Simulation summary

Compound; Space group; Theory; Lattice parameter along the a axis [angstrom]; Lattice constant b [angstrom]; Lattice parameter c [angstrom]; Mass density [g cm⁻³]; Average nearest-neighbor distance [angstrom]; ∠(a, c) of the conventional cell [deg]
MgCd₂Zn₂O₅; Cm; PBEsol; 11.09; 3.336; 8.272; 5.723; 2.010; 119.3